{"formula": "monoclinic Cu2Ga2SeS3", "sg": "C2, No. 5", "xc": "DFT (LDA)", "enthalpy of mixing ΔH_mix from the I-42d end members CuGaSe2 and CuGaS2 [meV/atom]": 2.951}